AgCrTeO6 (space group Cc) (at 600 K) was studied in DFT-r2SCAN, where its frequency ω at which the normalized cumulative κ<sub>L</sub> of 100 nm grains reaches 50% equals 71 1/cm and its frequency ω at which the normalized cumulative κ<sub>L</sub> of 100 nm grains reaches 90% equals 200 1/cm.